First-principles data

r2SCAN gives MgAgCd2 (space group Pmmn) an electronic DOS at the Fermi energy of 0.26 per eV per atom. r²SCAN+U+rVV10 gives CuMnCl6 (space group C2/m) a nearest-neighbour Mn–Cl distance of 2.27 Å and a nearest-neighbour Cu–Cl distance of 2.30 Å. r2SCAN predicts that Rb3CoO2 (space group Pnma) (remark: without LO-TO splitting) has a highest phonon wavenumber at q = 0 (without LO–TO splitting) of 720 cm^-1. r²SCAN+rVV10 predicts that Ag (space group Amm2) (no spin) has an enthalpy of formation of 0.04 eV/atom.